Computed values

1. BaPbMnZn2As2O2 [I4mm]: WC calculated band gap 0.0 eV